DFT results

We ran r2SCAN on Ga3 O6 Rh1 [Cm, No. 8] and found that its unit cell volume is 215.2 Å³ and its number of atoms in the cell is 20.
We ran PBEsol on V3Ta4 [R-3] and found that its unit cell volume (hexagonal axes) is 660.2 Å³, its number of formula units Z is 6 and its volume per atom is 15.72 Å³.
We ran r2SCAN on W [Fd-3m, No. 227] and found that its unit cell volume is 398.6 Å³ and its number of atoms in the cell is 24.
We ran PBE on Co2 O3 Sr1 [Cmmm, No. 65] and found that its unit cell volume (Z = 2) is 161.1 Å³.
We ran BEEF-vdW on Au1 F2 [Cmce, No. 64] (remark: doubtful: it relaxed to a cell whose proportions differ from the given one's by over 8%) and found that its unit cell volume is 217.2 Å³ and its number of formula units Z is 4.
We ran PET-OMAD-S (machine-learned potential) on Al3 Pd2 Y1 [P6/mmm, No. 191] and found that its unit cell volume (6 atoms) is 103.1 Å³ and its volume per atom is 17.18 Å³.
When Au3 Nb1 W2 [P4/mmm, No. 123] is calculated with vdW-DF3-opt2, the unit cell volume (6 atoms) is 99.47 Å³.
When Bi4 Ti3 Tm1 [Fmmm, No. 69] is calculated with PBEsol, the unit cell volume (64 atoms) is 1444 Å³.